DFT results

| crystal | symmetry | case | functional | work function [eV] |
|---|---|---|---|---|
| Nb2B2C | R-3m, rhombohedral | (01-15) face | DFT-r2SCAN | 4.10 |